Calculated properties

Formula  Symmetry  Method  Remark  Result
rhombohedral vanadium manganese selenide (VMn3Se6)  #148  r2SCAN meta-GGA  -  cell volume (hexagonal axes, Z = 3) 627.7 Å³; volume per atom 20.92 Å³
orthorhombic indium telluride (In2Te)  #63  PET-MAD-S 1.6 (machine-learned potential)  -  cell volume 367.0 Å³; number of formula units Z 4
PtPdTeSe3  Pc  rev-vdW-DF2  -  cell volume 272.3 Å³; number of atoms in the cell 12; volume per atom 22.69 Å³
Hf2FeNi9  P4/mmm  HSE06 hybrid DFT  -  cell volume 146.1 Å³; number of atoms in the cell 12
NdMn6Si5Ge  P6mm  DFT (PBE)  -  cell volume 176.4 Å³; number of formula units Z 1
fcc iron  #225  DFT (PBEsol)  not the ground state; doubtful  cell volume (4 atoms) 39.57 Å³; volume per atom 9.892 Å³
In2BiAs2  P-6m2  r2SCAN+rVV10  -  cell volume (5 atoms) 135.6 Å³; volume per atom 27.11 Å³
orthorhombic tantalum rhenium boride (TaReB)  #63  r2SCAN meta-GGA  -  cell volume 148.7 Å³; number of atoms in the cell 12
cubic lithium rhodium gallium hydride (LiRh6GaH)  #216  r2SCAN meta-GGA  -  cell volume 443.9 Å³; number of atoms in the cell 36; volume per atom 12.33 Å³
monoclinic Cd4ZnHgS3Te3  #8  HSE06 hybrid DFT  -  cell volume (24 atoms) 698.0 Å³
Nb5Se4  I4/m  PET-OMAD-S (machine-learned potential)  -  cell volume (Z = 2) 330.2 Å³
ZnBe3Mo4N8  R3m  r2SCAN meta-GGA  -  cell volume (hexagonal axes, 48 atoms) 443.0 Å³